Compound & Symmetry & System & Method & Result \\
\hline
HfNbS₂Te₂ & P3m1, #156 & - & r²SCAN+rVV10 & enthalpy of formation -1.11 eV/atom \\
Ni2VSe4 & C2/m & - & r²SCAN & compression modulus 75 GPa \\
LaZrZn₄ intermetallic & P6/mmm, #191 & - & r²SCAN & imaginary part of the dielectric constant due to interband transitions at 3 eV 10; imaginary part of the dielectric constant due to interband transitions at 5 eV 11 \\
HfSnSi₂O₇ & C2, #5 & electrons in the conduction band & r²SCAN with spin–orbit coupling & Seebeck coefficient (1e+18 cm⁻³ doping, 900 K) -686 μV/K; Seebeck coefficient (1e+19 cm⁻³ doping, 900 K) -488 μV/K; Seebeck coefficient (1e+20 cm⁻³ doping, 900 K) -293 μV/K; Seebeck coefficient (1e+21 cm⁻³ doping, 900 K) -118 μV/K \\
LiMgAuSn intermetallic & F4̄3m, #216 & - & HSE06 & bandgap calculated with spin–orbit coupling (SOC) 0.00 eV \\
La₄Pt₂Pd₂As₃P & C2, #5 & biaxially strained by -2% in the (001) plane & HSE06 & calculated bandgap energy 0.00 eV \\
CsV₂WO₈ (cesium vanadium tungsten oxide) & P3̄m1, #164 & - & r²SCAN+U & V NQCC (absolute value) 2.32 MHz; highest NQR transition frequency for V 0.498 MHz; V_zz at the W nucleus 11.1 ×10²¹ V/m²; tungsten electric field gradient (EFG) asymmetry parameter 0.00 \\
platinum sesquisulfide & R3̄m, #166 & - & r²SCAN+rVV10 & D_calc 8.97 g/cc; energy relative to competing phases 77 meV per atom; cohesive energy per atom 4.69 eV/atom; DOS(E_F) 0.21 per eV per atom \\
huntite-type LuAl₃(BO₃)₄ & - & - & HSE06 & calculated bandgap energy 7.71 eV \\
C₁₂H₁₁NO₇ & P1̄, #2 & - & r²SCAN+rVV10 & a-axis electron effective mass 4.5 mₑ \\
C₂H₃CuN₄ & P2₁/c, #14 & - & r²SCAN+rVV10 & G 13.2 GPa; tensile modulus 35.3 GPa; lateral contraction ratio ν 0.34; D_calc 2.69 g/cc; K 26.1 GPa; A^U 6.2 \\
Cu₆PbWSe₈ (copper lead tungsten selenide) & F4̄3m, #216 & - & PET-OMAD-S (machine-learned potential) & aggregate compressional wave velocity V_P 3.354 km s⁻¹; aggregate shear-wave velocity V_S 1.629 km s⁻¹; θ_D^el 193.8 K \\